Compound & Symmetry & Method & Remark & Wiedemann–Franz estimate of κ_e at room temperature [W m-1 K-1] & Bulk modulus divided by modulus of rigidity & Compressional wave velocity [km/s] & S-wave velocity V_S [km/s] & Mean sound speed [km/s] & Debye temperature θ_D [K] & κ_L,min [W m-1 K-1] \\
\hline
rock-salt scandium arsenide & Fm-3m & DFT (r2SCAN) & metallic, and in good metals electrons carry most of the heat & 41 & 1.50 & 5.99 & 3.56 & 3.94 & 428 & 0.97 \\